| Crystal | Space group | Functional | Remark | Result |
|---|---|---|---|---|
| hexagonal YMgIn | P-62m | r2SCAN + spin-orbit coupling | The undoped crystal's own electrons and holes change the coefficient by 10 μV/K or more up to 10²⁰ per cm³ at 300 K, up to 10²¹ at 600 K and up to 10²¹ at 900 K, and the second set's often at heavier doping and lower temperature too. Those values, of which some even have their sign reversed, hang on the overlap, and on giving electrons and holes the same relaxation time. r2SCAN can close a real gap. HSE06 gives these bands no gap | undoped Seebeck coefficient (300 K) -14 μV/K; undoped Seebeck coefficient (600 K) -24 μV/K; undoped Seebeck coefficient (900 K) -24 μV/K |
| monoclinic ordered Sc2Te2.5S0.5 | C2/m | r2SCAN + spin-orbit coupling | The undoped crystal's own electrons and holes change the coefficient by 10 μV/K or more up to 10²¹ per cm³ at 300 K, up to 10²¹ at 600 K and up to 10²¹ at 900 K, and the second set's often at heavier doping and lower temperature too. Those values, of which some even have their sign reversed, hang on the overlap, and on giving electrons and holes the same relaxation time. r2SCAN can close a real gap | undoped Seebeck coefficient (third, 300 K) 22 μV/K; undoped Seebeck coefficient (third, 600 K) 24 μV/K; undoped Seebeck coefficient (third, 900 K) 12 μV/K |
| hexagonal BaSb | P-62m | r2SCAN + spin-orbit coupling | The undoped crystal's own electrons and holes change the coefficient by 10 μV/K or more up to 10¹⁹ per cm³ at 600 K and up to 10²⁰ at 900 K, and the second set's often at heavier doping and lower temperature too. Those values, of which some even have their sign reversed, hang on the gap, and on giving electrons and holes the same relaxation time. r2SCAN usually makes a gap too narrow. HSE06 gives these bands a gap of 0.50 eV | undoped Seebeck coefficient (a, 300 K) 257 μV/K; undoped Seebeck coefficient (a, 600 K) 206 μV/K; undoped Seebeck coefficient (a, 900 K) 181 μV/K; undoped Seebeck coefficient (c, 300 K) -463 μV/K; undoped Seebeck coefficient (c, 600 K) -335 μV/K; undoped Seebeck coefficient (c, 900 K) -300 μV/K |
| Li5Pt2H9 | I4/mcm | HSE06 + spin-orbit coupling | - | undoped Seebeck coefficient (600 K) -364 μV/K; undoped Seebeck coefficient (900 K) -268 μV/K |
| orthorhombic Ba3GeO | Pnma | r2SCAN + spin-orbit coupling | The undoped crystal's own electrons and holes change the coefficient by 10 μV/K or more up to 10¹⁹ per cm³ at 600 K and up to 10²⁰ at 900 K, and the second set's often at heavier doping and lower temperature too. Those values hang on the gap, and on giving electrons and holes the same relaxation time. r2SCAN usually makes a gap too narrow. HSE06 gives these bands a gap of 0.57 eV | undoped Seebeck coefficient (a, 300 K) -121 μV/K; undoped Seebeck coefficient (a, 600 K) -47 μV/K; undoped Seebeck coefficient (a, 900 K) -49 μV/K; undoped Seebeck coefficient (b, 300 K) -423 μV/K; undoped Seebeck coefficient (b, 600 K) -152 μV/K; undoped Seebeck coefficient (b, 900 K) -72 μV/K |
| orthorhombic AlPSe2S2 | P222 | r2SCAN + spin-orbit coupling | - | undoped Seebeck coefficient (a, 900 K) 246 μV/K; undoped Seebeck coefficient (b, 900 K) -209 μV/K; undoped Seebeck coefficient (c, 900 K) -514 μV/K |
| LiMoS2 | P-1 | r2SCAN + spin-orbit coupling | The undoped crystal's own electrons and holes change the coefficient by 10 μV/K or more up to 10¹⁹ per cm³ at 900 K, and the second set's often at heavier doping and lower temperature too. Those values hang on the gap, and on giving electrons and holes the same relaxation time. r2SCAN usually makes a gap too narrow. HSE06 gives these bands a gap of 1.59 eV | undoped Seebeck coefficient (600 K) -553 μV/K; undoped Seebeck coefficient (900 K) -300 μV/K |
| Nb2C | Pnma | r2SCAN + spin-orbit coupling | The undoped crystal's own electrons and holes change the coefficient by 10 μV/K or more up to 10²¹ per cm³ at 300 K, up to 10²¹ at 600 K and up to 10²¹ at 900 K, and the second set's often at heavier doping and lower temperature too. Those values, of which some even have their sign reversed, hang on the overlap, and on giving electrons and holes the same relaxation time. r2SCAN can close a real gap | undoped Seebeck coefficient (a, 300 K) -30 μV/K; undoped Seebeck coefficient (a, 600 K) -52 μV/K; undoped Seebeck coefficient (a, 900 K) -62 μV/K; undoped Seebeck coefficient (b, 300 K) -28 μV/K; undoped Seebeck coefficient (b, 600 K) -35 μV/K; undoped Seebeck coefficient (b, 900 K) -34 μV/K |
| Rb2TeSe4 | C2/m | r2SCAN + spin-orbit coupling | The undoped crystal's own electrons and holes change the coefficient by 10 μV/K or more up to 10¹⁸ per cm³ at 900 K, and the second set's often at heavier doping and lower temperature too. Those values hang on the gap, and on giving electrons and holes the same relaxation time. r2SCAN usually makes a gap too narrow. HSE06 gives these bands a gap of 1.62 eV | undoped Seebeck coefficient (best conducting, 600 K) -785 μV/K; undoped Seebeck coefficient (best conducting, 900 K) -598 μV/K; undoped Seebeck coefficient (second, 600 K) 839 μV/K; undoped Seebeck coefficient (second, 900 K) 567 μV/K; undoped Seebeck coefficient (third, 600 K) 372 μV/K; undoped Seebeck coefficient (third, 900 K) 240 μV/K |
| HgZnTe2 | Cm | HSE06 + spin-orbit coupling | - | undoped Seebeck coefficient (best conducting, 600 K) -376 μV/K; undoped Seebeck coefficient (best conducting, 900 K) -256 μV/K; undoped Seebeck coefficient (second, 600 K) -476 μV/K; undoped Seebeck coefficient (second, 900 K) -312 μV/K; undoped Seebeck coefficient (third, 600 K) -479 μV/K; undoped Seebeck coefficient (third, 900 K) -308 μV/K |
| tetragonal ThOSe | P4/nmm | HSE06 + spin-orbit coupling | - | undoped Seebeck coefficient (900 K) -130 μV/K |
| monoclinic InSb2Se | C2/m | r2SCAN + spin-orbit coupling | The undoped crystal's own electrons and holes change the coefficient by 10 μV/K or more up to 10¹⁹ per cm³ at 300 K, up to 10²⁰ at 600 K and up to 10²⁰ at 900 K, and the second set's often at heavier doping and lower temperature too. Those values hang on the overlap, and on giving electrons and holes the same relaxation time. r2SCAN can close a real gap. HSE06 gives these bands a gap of 0.17 eV | undoped Seebeck coefficient (third, 300 K) 8 μV/K; undoped Seebeck coefficient (third, 600 K) -14 μV/K; undoped Seebeck coefficient (third, 900 K) -15 μV/K |
| hexagonal CaAgBi | P6_3/mmc | r2SCAN + spin-orbit coupling | The undoped crystal's own electrons and holes change the coefficient by 10 μV/K or more up to 10²⁰ per cm³ at 300 K, up to 10²⁰ at 600 K and up to 10²⁰ at 900 K, and the second set's often at heavier doping and lower temperature too. Those values, of which some even have their sign reversed, hang on the overlap, and on giving electrons and holes the same relaxation time. r2SCAN can close a real gap. HSE06 gives these bands no gap | undoped Seebeck coefficient (a, 300 K) -42 μV/K; undoped Seebeck coefficient (a, 600 K) -65 μV/K; undoped Seebeck coefficient (a, 900 K) -79 μV/K; undoped Seebeck coefficient (c, 300 K) -18 μV/K; undoped Seebeck coefficient (c, 600 K) -23 μV/K; undoped Seebeck coefficient (c, 900 K) -21 μV/K |
| orthorhombic AgNbO(SeO3)2 | Cmcm | r2SCAN + spin-orbit coupling | The holes are so heavy that they may hop rather than move in bands, which the calculation assumes | undoped Seebeck coefficient (900 K) -836 μV/K |
| monoclinic InSbSe4 | P2/m | HSE06 + spin-orbit coupling | - | undoped Seebeck coefficient (third, 300 K) -192 μV/K; undoped Seebeck coefficient (third, 600 K) -54 μV/K; undoped Seebeck coefficient (third, 900 K) -15 μV/K |
| rhombohedral Bi2TeSe2 | R3m | r2SCAN + spin-orbit coupling | The undoped crystal's own electrons and holes change the coefficient by 10 μV/K or more up to 10¹⁸ per cm³ at 300 K, up to 10¹⁹ at 600 K and up to 10²⁰ at 900 K, and the second set's often at heavier doping and lower temperature too. Those values, of which some even have their sign reversed, hang on the gap, and on giving electrons and holes the same relaxation time. r2SCAN usually makes a gap too narrow. HSE06 gives these bands a gap of 0.05 eV | undoped Seebeck coefficient (a, 300 K) -32 μV/K; undoped Seebeck coefficient (a, 900 K) -33 μV/K; undoped Seebeck coefficient (c, 600 K) 134 μV/K; undoped Seebeck coefficient (c, 900 K) 187 μV/K |